Computed values

compound  symmetry  theory  result
RuIrCo  P3m1  LDA  unit cell volume 74.81 Å³; number of formula units Z 2; volume per atom 12.47 Å³
BiSb<sub>5</sub>Se<sub>6</sub>Te<sub>3</sub>  Cm  r²SCAN+D3(BJ)  unit cell volume (Z = 2) 875.4 Å³
NaIn(BF<sub>4</sub>)<sub>2</sub>  P-3  r2SCAN  unit cell volume (Z = 1) 178.3 Å³
Ti<sub>2</sub>GeSi<sub>3</sub>  C2  PBEsol  unit cell volume 171.1 Å³; number of formula units Z 2; volume per atom 14.26 Å³
Nb<sub>3</sub>Ir<sub>3</sub>SnGeSi<sub>2</sub>  Pm  rev-vdW-DF2  unit cell volume (Z = 1) 174.6 Å³
wurtz-stannite Cu<sub>2</sub>HgSiSe<sub>4</sub>  -  r2SCAN  unit cell volume 360.5 Å³; number of formula units Z 2; volume per atom 22.53 Å³
ScCuTe<sub>2</sub>  P3m1  SevenNet-l3i5 (machine-learned potential)  unit cell volume 105.1 Å³; number of formula units Z 1
Cu<sub>3</sub>AuIn<sub>8</sub>  P422  r2SCAN  unit cell volume (Z = 1) 242.4 Å³